Calculated properties

## Rh4Sc3YTe4 (space group P-43m, cubic)
HSE06 hybrid DFT results
conventional cell volume (12 atoms): 251.5 Å³

## NiRhAl2 (space group P3m1)
r2SCAN meta-GGA results
unit-cell volume: 54.12 Å³
number of formula units Z: 1